Computed values

compound & symmetry & functional & remark & result \\
\hline
trigonal In$_{3}$AsSb$_{2}$ & No. 156 & LDA & - & conventional cell volume 190.1 Å³; number of atoms in the cell 6 \\
cubic La$_{2}$TiCoO$_{6}$ & No. 225 & r2SCAN & - & conventional cell volume (Z = 4) 478.8 Å³; volume per atom 11.97 Å³ \\
tetragonal V$_{2}$RuAg & No. 123 & r2SCAN & - & conventional cell volume (Z = 3) 174.7 Å³ \\
cubic NiSiP & No. 216 & r2SCAN & - & conventional cell volume (Z = 4) 163.5 Å³ \\
tetragonal silver tetraiodomercurate(II) (Ag$_{2}$HgI$_{4}$) & No. 111 & PBEsol & - & conventional cell volume (7 atoms) 253.2 Å³; volume per atom 36.17 Å³ \\
hexagonal TaInS$_{2}$ & No. 194 & PBEsol & - & conventional cell volume (Z = 2) 162.0 Å³ \\
brookite TiO2 & Pbca & rigid-ion Morse (force field) & - & conventional cell volume (Z = 8) 259.5 Å³ \\
rhombohedral Ba$_{2}$BiSbO$_{6}$ & - & r2SCAN & - & conventional cell volume (hexagonal axes) 471.6 Å³; number of atoms in the cell 30; volume per atom 15.72 Å³ \\
KTh2Te2Se & P-3m1 & PBEsol & - & conventional cell volume 190.3 Å³; number of formula units Z 1 \\
cubic BaSrZrMnO$_{6}$ & No. 216 & r2SCAN & not the ground state & conventional cell volume 511.4 Å³; number of atoms in the cell 40 \\
tetragonal Sr$_{2}$ZrPbO$_{6}$ & No. 123 & MACE-MPA-0 (machine-learned potential) & - & conventional cell volume 152.3 Å³; number of formula units Z 1 \\
cubic gold (Au) & No. 225 & WC & - & conventional cell volume (4 atoms) 68.46 Å³; volume per atom 17.12 Å³ \\
K6Sr2Ti3Ru4TeO24 & R-3m & r2SCAN & - & conventional cell volume (hexagonal axes, 120 atoms) 1430 Å³; volume per atom 11.92 Å³ \\
tetragonal silicon(IV) sulfide (SiS$_{2}$) & No. 88 & HSE06 & - & conventional cell volume (24 atoms) 724.8 Å³ \\
BaCoO2 & P3121 & r2SCAN+U+rVV10 & - & conventional cell volume (12 atoms) 199.3 Å³; volume per atom 16.61 Å³ \\
orthorhombic AuAg$_{2}$In$_{3}$ & No. 38 & LDA & - & conventional cell volume 232.2 Å³; number of atoms in the cell 12 \\